DFT results

At the rVV10 level, Al2Li3 in R-3m, #166 shows a conventional cell volume (hexagonal axes, Z = 3) of 239.8 Å³.
At the HSE level, CdAgCuSiSe2Te2 in Aem2, #39 shows a conventional cell volume of 865.4 Å³ and a number of formula units Z of 4.
At the r²SCAN+SOC level, ZrCuPdAl in F-43m shows a conventional cell volume (16 atoms) of 252.9 Å³.
According to r²SCAN+rVV10, V2Mo3 in Fmmm has a conventional cell volume (20 atoms) of 289.4 Å³.
At the GGA-PBEsol level, GeAs2 in Pa-3 shows a conventional cell volume of 245.3 Å³, a number of atoms in the cell of 12 and a volume per atom of 20.44 Å³.
At the SevenNet-l3i5 (machine-learned potential) level, Hf2BaSrO6 in P4/mmm, #123 shows a conventional cell volume of 145.2 Å³ and a number of atoms in the cell of 10.
According to r²SCAN, LiHfPtAl in F-43m has a conventional cell volume of 248.8 Å³ and a number of atoms in the cell of 16.
According to r²SCAN, Mn3YSi2 in P6/mmm, #191 has a conventional cell volume (Z = 1) of 94.98 Å³.
At the optB86b-vdW level, 3R-copper gallium oxide shows a conventional cell volume (hexagonal axes) of 133.8 Å³, a number of formula units Z of 3 and a volume per atom of 11.15 Å³.
According to r²SCAN, Zr2Hf3Ge3 in P63/mcm, #193 has a conventional cell volume of 308.2 Å³ and a number of formula units Z of 2.
According to GGA-PBEsol, Pt in Fm-3m has a conventional cell volume (4 atoms) of 60.13 Å³.
According to MACE-MPA-0 (machine-learned potential), manganese disilicide in Fm-3m, #225 has a conventional cell volume of 169.0 Å³, a number of formula units Z of 4 and a volume per atom of 14.09 Å³.
According to MACE-MPA-0 (machine-learned potential), ZnHg4S4Se in R3m, #160 has a conventional cell volume (hexagonal axes, 30 atoms) of 793.1 Å³ and a volume per atom of 26.44 Å³.
At the r²SCAN level, AlCuTeS in I212121, #24 shows a conventional cell volume (Z = 4) of 361.6 Å³ and a volume per atom of 22.60 Å³.
At the HSE level, KCo2S2 in I4/mmm shows a conventional cell volume (Z = 2) of 195.4 Å³ and a volume per atom of 19.54 Å³.
According to r²SCAN, Rb3NaAuICl2 in Pm has a conventional cell volume (8 atoms) of 297.2 Å³.
According to r²SCAN, NdNi2Bi2 in P4/nmm has a conventional cell volume of 215.9 Å³ and a number of formula units Z of 2.
At the PET-OMat-S+D3(BJ) (machine-learned potential) level, KCuH3 in I4/mcm shows a conventional cell volume (20 atoms) of 221.4 Å³ and a volume per atom of 11.07 Å³.
At the GGA-PBEsol level, PdCo3GeSi3 in R3 shows a conventional cell volume (hexagonal axes) of 282.7 Å³ and a number of atoms in the cell of 24.
According to OFR2, TiRu4Nb3 in I4/mmm, #139 has a conventional cell volume (16 atoms) of 243.9 Å³.
According to MACE-MPA-0 (machine-learned potential), CdAuCaGe2 in I-4m2, #119 has a conventional cell volume of 216.7 Å³ and a number of formula units Z of 2.
At the r²SCAN+rVV10 level, AlBeMgCl7 in R3, #146 shows a conventional cell volume (hexagonal axes, 30 atoms) of 858.6 Å³ and a volume per atom of 28.62 Å³.
At the r²SCAN level, CrAgO4 in P21/c, #14 shows a conventional cell volume (24 atoms) of 335.5 Å³.
At the MACE-MPA-0 (machine-learned potential) level, HfBaO2 in R3m, #160 shows a conventional cell volume (hexagonal axes) of 240.4 Å³ and a number of atoms in the cell of 12.